1. Ba7Ca8Cu(O2)16 (space group P1): PBE0 unit cell volume (48 atoms) 716.2 Å³
2. ilmenite-type ZnSnO3 (space group R-3): DFT-r2SCAN volume of the conventional unit cell (hexagonal axes) 342.0 Å³, number of formula units Z 6, volume per atom 11.40 Å³
3. Cu4ZnHgGe2Se6Te2 (space group No. 38): PET-OMat-S (machine-learned potential) unit cell volume 789.1 Å³, number of formula units Z 2
4. tetragonal BaFe2As2 (space group I4/mmm): MACE-MPA-0 (machine-learned potential) unit cell volume (10 atoms) 195.7 Å³